cubic SrFe2O4 (F-43m, #216) | r²SCAN+U | total spin moment 0.00 μB per formula unit
NaLaVO4 (Cmcm) | r²SCAN+U | net moment per formula unit 0.00 μB
PdGeF8 (Imm2) | HSE | magnetic moment 0.00 μB per formula unit
trigonal Ba2RuCoO6 (P3m1, #156) | r²SCAN (remark: another spin order may be lower) | magnetic moment per formula unit 5.63 μB